Calculated properties

HSEsol predicts that VNi3 (P63/mmc) has a volume of the conventional unit cell (8 atoms) of 83.82 Å³.
hybrid DFT (HSE06) predicts that C1 Pb5 Si2 (Cmm2, No. 35) has a unit cell volume (Z = 2) of 431.5 Å³ and a volume per atom of 26.97 Å³.
hybrid DFT (HSE06) gives Al1 Cr6 P1 (Pm-3, No. 200) a cell volume of 88.58 Å³, a number of atoms in the cell of 8 and a volume per atom of 11.07 Å³.
r2SCAN+rVV10 gives H1 N1 O3 Si2 (I2<sub>1</sub>2<sub>1</sub>2<sub>1</sub>, No. 24) a cell volume V (56 atoms) of 812.6 Å³ and a volume per atom of 14.51 Å³.
DFT (r2SCAN) gives Ge1 Sc1 V1 (I4/mmm, No. 139) a unit cell volume of 204.2 Å³, a number of formula units Z of 4 and a volume per atom of 17.02 Å³.
LAK gives Ge1 Hg2 P4 Sn1 (I-4, No. 82) a volume of the conventional unit cell of 401.0 Å³ and a number of formula units Z of 2.
DFT (PBEsol) gives magnesium difluoride (MgF<sub>2</sub>) (Pbcn, No. 60) a unit-cell volume of 130.1 Å³ and a number of formula units Z of 4.
DFT (r2SCAN) predicts that Hf1 La1 P2 (R-3m, No. 166) has a unit cell volume (hexagonal axes) of 264.6 Å³ and a number of atoms in the cell of 12.